* Pnma Ca2Sn(001) on R-3c Al2O3(11-23), fit 2: r2SCAN+rVV10 work of separation W_sep 1.73 J m⁻², shortest interatomic distance across the interface 2.33 angstrom, interfacial dipole energy 0.527 eV
* Amm2 BaTiO3 (010) on top of Pnma SrY2O4 (001): r2SCAN+rVV10 work of separation W_sep 1.80 J m⁻², shortest interatomic distance across the interface 1.96 angstrom, interfacial dipole energy 0.55 eV